First-principles data

- cotunnite-type ZrO2 in Pnma, temperature: 600: Boltzmann equation in PET-MAD (on a structure that the potential relaxed and DFT didn't) κ-weighted median phonon MFP (MLIP, BTE, 600 K) 2.4 nm